First-principles data

r2SCAN run on antiferroelectric sodium cyanide, (1 1 1)-oriented surface, top layer C, then Na, from the bulk band edges finished: surface ionization energy = 7.11 eV
r2SCAN run on K3Cr4O12(PO4) (Cc) finished: electron density of states mass = 13 m_e, effective density of conduction states at 300 K = 1.2e+21 per cm³, distance to the next conduction band = 0.00 eV, hole density of states mass = 29 m_e, effective density of valence states at 300 K = 3.9e+21 per cm³, distance to the next valence band = 0.00 eV
PBEsol run on W4IrRhAl6 (P-3m1) finished: energy of formation = -0.30 eV per atom
r2SCAN run on Zr6CoAs2 (P31m) finished: lattice constant a = 7.508 Å, lattice constant c = 3.568 Å
r2SCAN run on HfTiFeIr (F-43m), neutral Hf-on-Ir antisite, 32-atom cell (remark: doubtful: a reported test of magnetic order or of stability may not show what is said of it) finished: net spin moment of the cell = 8.282 μB
r2SCAN+SOC run on ordered Rb0.5Na0.5I (R-3m) finished: valence spin splitting = 0.00 meV, valence spin splitting coefficient α = 0.00 eV Å, conduction spin splitting = 0.00 meV, conduction spin splitting coefficient α = 0.00 eV Å
r2SCAN run on Li2MgGeS4 (Pmn21) finished: volume = 20.8 Å³ per atom
r2SCAN with HSE06 band edges run on ordered Hf0.75Zr0.25O2 (P-1), O_i center, defect formation energy minimized over growth conditions finished: formation energy with Fermi level in mid gap = 1.93 eV
r2SCAN with HSE06 band edges run on Ba3HfF10 (Cmcm), H_i center finished: transition level above valence band (+1/-1) = 5.85 eV, transition level below conduction band (+1/-1) = 3.11 eV
r2SCAN+rVV10 run on zinc sulfide (110) (F-43m) on top of hafnium triselenide (001) (P21/m), lattice match 2 finished: work of separation = 0.229 J/m², shortest distance across = 3.42 Å, interface dipole = 0.121 eV
PET-OMat-S (machine-learned potential) run on HgZn4Te5 (I-4m2), +3.6% shear strain between [100] and [001] finished: lowest optical phonon at the zone centre (negative if imaginary) = 26.59 cm⁻¹
r2SCAN run on HfSiO glass (atomic ratio Hf:Si:O = 16.7:16.7:66.7), Ce_Si center, site-averaged (remark: the same calculation in HSE06 failed its lab check; a learned potential made the glass) finished: transition level above valence band (+1/0) = 0.00 eV, transition level above valence band (0/-1) = 2.94 eV
MS0 run on Mo5V (C2/m) finished: density of states within about 0.2 eV of the Fermi level = 0.526 states/eV per atom
the study of a defect (r2SCAN+rVV10, against HSE06's band edges) run on GaGe2Sb (I-42d), Li_i center finished: defect's formation energy in mid-gap, under the growth that favours it = 0.66 eV, interstitial's formation energy in mid-gap, from its element = -0.20 eV
r2SCAN run on Y2O2Se (yttrium oxyselenide) (P-3m1), (01-11)-oriented surface finished: surface energy = 0.70 J/m²
r2SCAN+rVV10 run on Cd3AsI2Cl (Pm) finished: field gradient Vzz (As) = -2.78 ×10²¹ V/m², field gradient's asymmetry (As) = 0.77, quadrupole coupling size (As) = 20.9 MHz, highest NQR line (As) = 11.4 MHz, field gradient Vzz (Cl) = -8.79 ×10²¹ V/m², field gradient's asymmetry (Cl) = 0.24